DFT-r2SCAN run on ordered Hf₁.₅Zr₀.₅Mn (P4/mmm) finished: bandwidth of the spin-wave dispersion = 230 meV, maximum magnon velocity = 33 km/s